silicon boron titanium oxide glass (B/(Si+B+Ti) = 0.31, Ti/(Si+B+Ti) = 0.1) by r2SCAN+rVV10 (remark: a learned potential made the glass; the cells have voids) -> mean Born effective charge (BEC) on boron atoms 2.26 e, mean Born effective charge (BEC) on oxygen atoms -1.64 e, mean Born effective charge (BEC) on silicon atoms 3.32 e, mean Born effective charge (BEC) on titanium atoms 3.62 e